Calculated properties

tripotassium hexachloromolybdate (K$_3$MoCl$_6$) (P2$_1$/c) was studied in DFT-HSE06, where its clamped-ion dielectric permittivity ε(∞) equals 2.77, its refractive index (RI) equals 1.66, its optical anisotropy Δn equals 0.018, its optical reflectivity at photon energies below E$_g$ equals 0.062 and its electronic dipole polarizability equals 23.9 Å³ per formula unit. Measurements on it find a refractive index of 1.702 (greatest principal value, N'g).

BiSrO$_3$ (C2/c) was studied in DFT-r2SCAN, where its clamped-ion dielectric permittivity ε(∞) equals 6.64, its ionic dielectric constant ε$_{ion}$ equals 19.8, its refractive index (RI) equals 2.58, its optical anisotropy Δn equals 0.116, its optical reflectivity at photon energies below E$_g$ equals 0.194 and its electronic dipole polarizability equals 12.2 Å³ per formula unit.